Computed values

AgBiF4 (P4/mmm), Sr on Ag's site, in the growth that favours it most / r2SCAN with HSE06 band edges / formation energy with Fermi level in mid gap 0.79 eV
AlO4W (C2/m, No. 12), O-site F (F_O), lattice site 8j, frac. coords. 0.15 0.25 0.3, grown under conditions where the defect forms most readily / r2SCAN with HSE06 band edges (remark: further charges may be stable) / formation energy with Fermi level in mid gap -0.05 eV
chalcopyrite zinc tin nitride, Zn-site Al (Al_Zn), chemical potential limit: equilibrium with host decomposition phases / r2SCAN with HSE06 band edges / formation energy with Fermi level in mid gap -0.49 eV
magnesium tin nitride (I-42d, No. 122), Mg-site Al (Al_Mg), chemical potential limit: equilibrium with host decomposition phases / r2SCAN with HSE06 band edges / formation energy with Fermi level in mid gap -0.26 eV
thallium bismuth telluride (R-3m, No. 166), missing Bi atom (V_Bi), at the chemical potential limit most favorable to the defect / r2SCAN+rVV10 with HSE06 band edges (remark: further charges may be stable) / formation energy with Fermi level in mid gap 0.51 eV
Bi3O2S3 (I4/mmm, No. 139), missing Bi atom (V_Bi), 4e (0, 0, 0.21), under optimal growth conditions for forming this defect / r2SCAN+rVV10 with HSE06 band edges (remark: further charges may be stable) / formation energy with Fermi level in mid gap 0.83 eV
Ag2SnSe2S (Cmc21), Ag vacancy, in the growth that favours it most / r2SCAN+rVV10 with HSE06 band edges / formation energy with Fermi level in mid gap 0.47 eV
CaSnO3 (R-3), O vacancy, in the growth that favours it most / r2SCAN with HSE06 band edges (remark: further charges may be stable) / formation energy with Fermi level in mid gap 1.17 eV
Bi3O7Sb (P-1, No. 2), O-site Cl (Cl_O), Wyckoff position 2i (0.47, 0.38, 0.18), at the chemical potential limit that most favours the defect / r2SCAN with HSE06 band edges / formation energy with Fermi level in mid gap 1.84 eV
Al2Cs3Sb3 (P2_1/m, No. 11), native Al interstitial (Al_i), at the chemical potential limit most favorable to the defect / r2SCAN+rVV10 with HSE06 band edges / formation energy with Fermi level in mid gap 1.99 eV
calcium selenogallate (Fddd, No. 70), Ga-on-Se antisite (Ga_Se), Wyck. 32h, x/a = 0.0, y/b = 0.09, z/c = 0.25, allowed chemical potentials that minimize the defect's E_f / r2SCAN with HSE06 band edges (remark: further charges may be stable) / formation energy with Fermi level in mid gap 3.52 eV
ordered InAs0.875P0.125 (F-43m, No. 216), native As interstitial (As_i), at the chemical potential limit most favorable to the defect / r2SCAN+rVV10 with HSE06 band edges / formation energy with Fermi level in mid gap 2.51 eV
BaGaHSn (P3m1, No. 156), Ga-site Cr (Cr_Ga), chemical potential limit: equilibrium with host decomposition phases / r2SCAN with HSE06 band edges / formation energy with Fermi level in mid gap 1.10 eV
CuAu-ordered Ga0.5Al0.5N (P-4m2, No. 115), Ga-site vanadium, at the chemical potential limit most favorable to the defect / r2SCAN with HSE06 band edges / formation energy with Fermi level in mid gap 1.33 eV
ZnRh2Se4 (Fd-3m), Zn vacancy, in the growth that favours it most / r2SCAN with HSE06 band edges (remark: further charges may be stable) / formation energy with Fermi level in mid gap 0.78 eV
ordered Mg0.5Zn0.5Se (Pmn2_1, No. 31), missing Mg atom (V_Mg), at the chemical potential limit most favorable to the defect / r2SCAN+rVV10 with HSE06 band edges / formation energy with Fermi level in mid gap 1.49 eV